HSE06 + spin-orbit coupling run on triclinic BaAg₂GeSe₃S (#1) finished: thermoelectric power of the undoped crystal at 600 K with density-of-states scattering = 210 μV/K, thermoelectric power of the undoped crystal at 900 K with density-of-states scattering = 161 μV/K
r²SCAN + spin-orbit coupling run on LaS2 (Pnma) (remark: The undoped crystal's own electrons and holes change the coefficient by 10 μV/K or more up to 10¹⁸ per cm³ at 900 K, and the second set's often at heavier doping and lower temperature too. Those values hang on the gap, and on giving electrons and holes the same relaxation time. r2SCAN usually makes a gap too narrow. HSE06 gives these bands a gap of 1.30 eV) finished: thermoelectric power of the undoped crystal at 600 K with density-of-states scattering = -721 μV/K, thermoelectric power of the undoped crystal at 900 K with density-of-states scattering = -488 μV/K
r²SCAN + spin-orbit coupling run on TeSe (P1) (remark: The undoped crystal's own electrons and holes change the coefficient by 10 μV/K or more up to 10¹⁸ per cm³ at 600 K and up to 10¹⁹ at 900 K, and the second set's often at heavier doping and lower temperature too. Those values hang on the gap, and on giving electrons and holes the same relaxation time. r2SCAN usually makes a gap too narrow. HSE06 gives these bands a gap of 0.86 eV) finished: thermoelectric power of the undoped crystal at 300 K with density-of-states scattering = -705 μV/K, thermoelectric power of the undoped crystal at 600 K with density-of-states scattering = -357 μV/K, thermoelectric power of the undoped crystal at 900 K with density-of-states scattering = -199 μV/K
r²SCAN + spin-orbit coupling run on tetragonal Ca₃BN₃ (#123) (remark: The undoped crystal's own electrons and holes change the coefficient by 10 μV/K or more up to 10¹⁸ per cm³ at 900 K, and the second set's often at heavier doping and lower temperature too. Those values hang on the gap, and on giving electrons and holes the same relaxation time. r2SCAN usually makes a gap too narrow. HSE06 gives these bands a gap of 1.32 eV) finished: thermoelectric power of the undoped crystal at 600 K with density-of-states scattering = -696 μV/K, thermoelectric power of the undoped crystal at 900 K with density-of-states scattering = -453 μV/K
r²SCAN + spin-orbit coupling run on KCu3Te2 (C2/m) (remark: The undoped crystal's own electrons and holes change the coefficient by 10 μV/K or more up to 10¹⁸ per cm³ at 900 K, and the second set's often at heavier doping and lower temperature too. Those values hang on the gap, and on giving electrons and holes the same relaxation time. r2SCAN usually makes a gap too narrow. HSE06 gives these bands a gap of 1.28 eV) finished: thermoelectric power of the undoped crystal at 600 K with density-of-states scattering = -643 μV/K
HSE06 + spin-orbit coupling run on Hf2TeS6 (C2/m) finished: thermoelectric power of the undoped crystal at 900 K with density-of-states scattering = -749 μV/K
HSE06 + spin-orbit coupling run on monoclinic strontium yttrium gold telluride SrYAuTe₃ (#11) finished: thermoelectric power of the undoped crystal at 600 K with density-of-states scattering = -158 μV/K, thermoelectric power of the undoped crystal at 900 K with density-of-states scattering = -174 μV/K
r²SCAN + spin-orbit coupling run on tetragonal intermetallic HfGa₂ (#141) (remark: The undoped crystal's own electrons and holes change the coefficient by 10 μV/K or more up to 10²¹ per cm³ at 300 K, up to 10²¹ at 600 K and up to 10²¹ at 900 K, and the second set's often at heavier doping and lower temperature too. Those values hang on the overlap, and on giving electrons and holes the same relaxation time. HSE06 gives these bands no gap) finished: thermoelectric power of the undoped crystal at 300 K with density-of-states scattering = 2 μV/K, thermoelectric power of the undoped crystal at 600 K with density-of-states scattering = 7 μV/K, thermoelectric power of the undoped crystal at 900 K with density-of-states scattering = 13 μV/K
r²SCAN + spin-orbit coupling run on hexagonal lutetium gold silicide LuAuSi (#187) (remark: The undoped crystal's own electrons and holes change the coefficient by 10 μV/K or more up to 10²⁰ per cm³ at 300 K, up to 10²⁰ at 600 K and up to 10²¹ at 900 K, and the second set's often at heavier doping and lower temperature too. Those values, of which some even have their sign reversed, hang on the overlap, and on giving electrons and holes the same relaxation time. r2SCAN can close a real gap. HSE06 gives these bands no gap) finished: thermoelectric power of the undoped crystal at 300 K with density-of-states scattering = 54 μV/K, thermoelectric power of the undoped crystal at 600 K with density-of-states scattering = 67 μV/K, thermoelectric power of the undoped crystal at 900 K with density-of-states scattering = 59 μV/K
HSE06 + spin-orbit coupling run on Cd3ZnTe4 (P-43m) finished: thermoelectric power of the undoped crystal at 900 K with density-of-states scattering = -782 μV/K
r²SCAN + spin-orbit coupling run on Ru2B3 (P63/mmc) (remark: The undoped crystal's own electrons and holes change the coefficient by 10 μV/K or more up to 10²¹ per cm³ at 300 K, up to 10²¹ at 600 K and up to 10²¹ at 900 K, and the second set's often at heavier doping and lower temperature too. Those values hang on the overlap, and on giving electrons and holes the same relaxation time. r2SCAN can close a real gap) finished: thermoelectric power of the undoped crystal at 300 K with density-of-states scattering = 1 μV/K
r²SCAN + spin-orbit coupling run on half-Heusler LuNiSb (remark: The undoped crystal's own electrons and holes change the coefficient by 10 μV/K or more up to 10¹⁸ per cm³ at 300 K, up to 10¹⁹ at 600 K and up to 10²⁰ at 900 K, and the second set's often at heavier doping and lower temperature too. Those values hang on the gap, and on giving electrons and holes the same relaxation time. HSE06 gives these bands a gap of 0.31 eV) finished: thermoelectric power of the undoped crystal at 300 K with density-of-states scattering = 439 μV/K, thermoelectric power of the undoped crystal at 600 K with density-of-states scattering = 234 μV/K, thermoelectric power of the undoped crystal at 900 K with density-of-states scattering = 157 μV/K
HSE06 + spin-orbit coupling run on cubic indium aluminum arsenide In₇AlAs₈ (#216) finished: thermoelectric power of the undoped crystal at 600 K with density-of-states scattering = -489 μV/K, thermoelectric power of the undoped crystal at 900 K with density-of-states scattering = -312 μV/K
HSE06 + spin-orbit coupling run on Hg4BeSe5 (I-4) finished: thermoelectric power of the undoped crystal at 300 K with density-of-states scattering = -821 μV/K, thermoelectric power of the undoped crystal at 600 K with density-of-states scattering = -392 μV/K, thermoelectric power of the undoped crystal at 900 K with density-of-states scattering = -250 μV/K
r²SCAN + spin-orbit coupling run on orthorhombic Ag₃NbSe₂S₂ (#35) finished: thermoelectric power of the undoped crystal at 900 K with density-of-states scattering = 697 μV/K
r²SCAN + spin-orbit coupling run on tetragonal HoB₂C₂ (#127) (remark: The undoped crystal's own electrons and holes change the coefficient by 10 μV/K or more up to 10²¹ per cm³ at 300 K, up to 10²¹ at 600 K and up to 10²¹ at 900 K, and the second set's often at heavier doping and lower temperature too. Those values, of which some even have their sign reversed, hang on the overlap, and on giving electrons and holes the same relaxation time. r2SCAN can close a real gap. In the DFT code and without spin-orbit coupling, HSE06 gives these bands no gap) finished: thermoelectric power of the undoped crystal at 300 K with density-of-states scattering = -5 μV/K, thermoelectric power of the undoped crystal at 600 K with density-of-states scattering = -4 μV/K, thermoelectric power of the undoped crystal at 900 K with density-of-states scattering = -3 μV/K
HSE06 + spin-orbit coupling run on orthorhombic lithium rhodium hydride Li₃RhH₄ (#63) finished: thermoelectric power of the undoped crystal at 600 K with density-of-states scattering = -726 μV/K, thermoelectric power of the undoped crystal at 900 K with density-of-states scattering = -434 μV/K
r²SCAN + spin-orbit coupling run on SmAgPb (P63mc) (remark: The undoped crystal's own electrons and holes change the coefficient by 10 μV/K or more up to 10²⁰ per cm³ at 300 K, up to 10²⁰ at 600 K and up to 10²¹ at 900 K, and the second set's often at heavier doping and lower temperature too. Those values, of which some even have their sign reversed, hang on the overlap, and on giving electrons and holes the same relaxation time. r2SCAN can close a real gap. In the DFT code and without spin-orbit coupling, HSE06 gives these bands no gap) finished: thermoelectric power of the undoped crystal at 300 K with density-of-states scattering = 19 μV/K, thermoelectric power of the undoped crystal at 600 K with density-of-states scattering = 40 μV/K, thermoelectric power of the undoped crystal at 900 K with density-of-states scattering = 36 μV/K
r²SCAN + spin-orbit coupling run on rhombohedral copper tin phosphide Cu₄SnP₁₀ (#160) (remark: The undoped crystal's own electrons and holes change the coefficient by 10 μV/K or more up to 10¹⁸ per cm³ at 600 K and up to 10¹⁹ at 900 K, and the second set's often at heavier doping and lower temperature too. Those values, of which some even have their sign reversed, hang on the gap, and on giving electrons and holes the same relaxation time. r2SCAN usually makes a gap too narrow. HSE06 gives these bands a gap of 1.04 eV) finished: thermoelectric power of the undoped crystal at 300 K with density-of-states scattering = -836 μV/K, thermoelectric power of the undoped crystal at 600 K with density-of-states scattering = -486 μV/K, thermoelectric power of the undoped crystal at 900 K with density-of-states scattering = -335 μV/K
DFT-HSE06 run on TmH3 (P-3c1) finished: thermoelectric power of the undoped crystal at 300 K with density-of-states scattering = 66 μV/K, thermoelectric power of the undoped crystal at 600 K with density-of-states scattering = 51 μV/K, thermoelectric power of the undoped crystal at 900 K with density-of-states scattering = 44 μV/K
HSE06 + spin-orbit coupling run on tetragonal CuAlOSe (#129) finished: thermoelectric power of the undoped crystal at 300 K with density-of-states scattering = -43 μV/K, thermoelectric power of the undoped crystal at 600 K with density-of-states scattering = -37 μV/K, thermoelectric power of the undoped crystal at 900 K with density-of-states scattering = -27 μV/K
r²SCAN + spin-orbit coupling run on hexagonal magnesium zinc nitride Mg₈ZnN₆ (#193) finished: thermoelectric power of the undoped crystal at 900 K with density-of-states scattering = -805 μV/K
HSE06 + spin-orbit coupling run on rhombohedral potassium beryllium arsenide K₄BeAs₂ (#166) finished: thermoelectric power of the undoped crystal at 900 K with density-of-states scattering = -818 μV/K
r²SCAN + spin-orbit coupling run on tetragonal BaScSe₂F (#123) finished: thermoelectric power of the undoped crystal at 600 K with density-of-states scattering = -153 μV/K, thermoelectric power of the undoped crystal at 900 K with density-of-states scattering = -181 μV/K